Computed values

compound	space group	system	method	result
Co2Al	P4/mmm	-	r²SCAN	volume 11 Å³ per atom
SnInSb	No. 156	-	r2SCAN+rVV10	plasma frequency 6.23 eV; rms Fermi velocity 11.0 ×10⁵ m/s; resistivity times mean free path 14.7 ×10⁻¹⁶ Ω m²; lowest plasma frequency 6.10 eV; highest plasma frequency 6.50 eV; resistivity times mean free path along best axis 13.8 ×10⁻¹⁶ Ω m²
InAu<sub>2</sub>Sc	No. 225	(110) surface, InAu2Sc-terminated, with InAu2Sc beneath	r²SCAN	surface energy 1.1 J/m²
Cd<sub>2</sub>Pt<sub>4</sub>Y<sub>3</sub>Ca	No. 5	-	r²SCAN	density 9.975 g/cm³; mean distance to the nearest neighbour 2.792 Å; lattice constant a 7.417 Å; lattice constant b 8.227 Å; lattice constant c 7.414 Å; β of the conventional cell 105.1 °